According to r²SCAN+rVV10, CuAl2-type iron digermanide (remark: other calculations of this phase find no net moment) has a magnetic moment of 1.68 μB per formula unit.
According to OFR2, TaCo2 [Fd-3m] has a magnetic moment of 0.64 μB per formula unit.
According to r²SCAN+U, NiPtGeO5 [P-1] has a magnetic moment of 0.00 μB per formula unit.
According to r²SCAN+U+rVV10, Cu(NO3)2 (copper(II) nitrate) [Fdd2] (remark: the magnetic order is undecided) has a magnetic moment of 0.00 μB per formula unit.